r2SCAN+rVV10 predicts that Ba4Hf3O8(O2)2 (C2/m, monoclinic) has a magnetic moment of 0.00 μB/formula unit.
r2SCAN+rVV10 predicts that Si2S3 (R-3) has a magnetic moment of 0.00 μB/formula unit.
LDA predicts that Zr2VAl3 (R-3m, rhombohedral) has a magnetic moment of 0.00 μB/formula unit.
optB86b-vdW gives Cs5TlTe2S (Pm) a magnetic moment of 0.00 μB/formula unit.
r2SCAN predicts that Ta3Co20B6 (Fm-3m, cubic) has a magnetic moment of 22.9 μB/formula unit.
r2SCAN gives zinc-blende GaAs (F-43m) a magnetic moment of 0.00 μB/formula unit.
r2SCAN predicts that Ti4CdInC2 (P-6m2, hexagonal) has a magnetic moment of 0.00 μB/formula unit.
r2SCAN gives CuBe4 (I4/m, tetragonal) a magnetic moment of 0.00 μB/formula unit.
HSE06 predicts that NaAgF3 (Cc, monoclinic) has a magnetic moment of 0.00 μB/formula unit.
r2SCAN+rVV10 predicts that CdNiCl4 (C2/m, monoclinic) (remark: other calculations of this phase find no net moment) has a magnetic moment of 2.00 μB/formula unit.
r2SCAN predicts that tetragonal cesium azide has a magnetic moment of 0.00 μB/formula unit.
PBE predicts that Na4VO4F (Cc, monoclinic) has a magnetic moment of 0.00 μB/formula unit.
r2SCAN gives Y2MnRh3Ge4 (P-4m2) a magnetic moment of 0.00 μB/formula unit.
r2SCAN gives UCu2As2 (P-3m1, trigonal) (remark: other calculations of this phase find no net moment) a magnetic moment of 2.07 μB/formula unit.
r2SCAN gives K2Ce(PO4)2 (I41/amd) a magnetic moment of 0.00 μB/formula unit.
r2SCAN+D4 gives H6Si2O (Cmc2_1, orthorhombic) a magnetic moment of 0.00 μB/formula unit.